First-principles data

Calculations on Ti₂ZnGe₃ (Amm2) (-2% equibiaxial strain in (100)) with r²SCAN yield a lowest optical phonon frequency at Γ (imaginary shown as negative) of 96.76 cm^-1.

With CHGNet 0.3.0 (machine-learned potential), we obtain for In₄NP₂As (R3m) (pressure: 6 GPa) (remark: doubtful: it relaxed to a cell whose proportions differ from the given one's by over 8%) a lowest optical phonon frequency at Γ (imaginary shown as negative) of -28.97 cm^-1.

With GFN1-xTB (tight binding), we obtain for Al₄NPAs₂ (Pm) (cell parameters taken from Ga₄NPAs₂) a lowest optical phonon frequency at Γ (imaginary shown as negative) of 62.46 cm^-1.

With GGA-PBEsol, we obtain for BaMg₅P₄ (P3̄m1) (uniaxially strained by +0.75% along [11̄00]) a lowest optical phonon frequency at Γ (imaginary shown as negative) of 74.31 cm^-1, an orientationally averaged electronic relative permittivity εr,∞ of 9.191 and a directionally averaged long-wavelength refractive index of 3.032.